hexagonal Hf5Si3N in P6_3/mcm
functional: r2SCAN
interband ε2 averaged over 800–2500 nm: 28